Calculated properties

| Compound | Symmetry | Theory | Result |
|---|---|---|---|
| CaAuSi | P4/nmm | MACE-MPA-0 (machine-learned potential) | conventional cell volume 132.9 Å³; number of formula units Z 2 |
| Pt2Ni2SiGe3 | Pm | MACE-MPA-0 (machine-learned potential) | conventional cell volume (8 atoms) 119.1 Å³ |
| ScMg3TiSb4 | Pmn2_1 | r²SCAN+rVV10 | conventional cell volume (18 atoms) 449.3 Å³; volume per atom 24.96 Å³ |
| V4NbGe4 | I4/m | HSE | conventional cell volume 271.5 Å³; number of atoms in the cell 18; volume per atom 15.09 Å³ |
| Co2CuAl | P4/mmm | EAM (force field) | conventional cell volume (Z = 1) 49.51 Å³ |
| Ti2VH7 | P-3m1 | GGA-PBEsol | conventional cell volume 60.70 Å³; number of atoms in the cell 10 |
| ZnPt3O6 | Cmmm | HSE | conventional cell volume (Z = 2) 221.6 Å³ |
| AgCuGe2 | P-3m1 | GGA-PBEsol | conventional cell volume 68.15 Å³; number of atoms in the cell 4; volume per atom 17.04 Å³ |
| dolomite-type BaSn(BO3)2 | - | r²SCAN+rVV10 | conventional cell volume (hexagonal axes, 30 atoms) 382.8 Å³; volume per atom 12.76 Å³ |
| hafnium(IV) nitride | Pnma | r²SCAN | conventional cell volume (Z = 4) 322.3 Å³; volume per atom 11.51 Å³ |
| tetragonal yttrium oxychloride | - | r²SCAN | conventional cell volume 101.4 Å³; number of atoms in the cell 6; volume per atom 16.90 Å³ |
| C4H5BrClN3 | P-1 | r²SCAN+rVV10 | conventional cell volume 325.8 Å³; number of formula units Z 2; volume per atom 11.63 Å³ |
| LaIrIn2 | Cmcm | PET-OMat-S (machine-learned potential) | conventional cell volume 381.0 Å³; number of formula units Z 4; volume per atom 23.81 Å³ |
| Fe14CoIn | Cmmm | GGA-PBEsol | conventional cell volume (Z = 2) 368.2 Å³ |
| PdSnSb2 | R3m | PET-OMat-S (machine-learned potential) | conventional cell volume (hexagonal axes, 12 atoms) 378.1 Å³ |
| BaCeCu2Cl8 | P-3 | r²SCAN+rVV10 | conventional cell volume (Z = 1) 302.4 Å³ |